Calculated properties

Task: estimate the DFT (r2SCAN) result for As2Ni6P4Sr3 (space group #71).
Answer: density 5.69 g/cm³, formation energy with respect to competing phases 50 meV/atom, cohesive energy Ec 4.33 eV atom⁻¹ and density of states at the Fermi level 0.60 per eV per atom

Q: What does r2SCAN+SOC give for delta-AuSn (space group P63/mmc)?
A: The density of electronic states g(E) within roughly 0.4 eV on either side of the Fermi level is 0.309 states/eV per atom.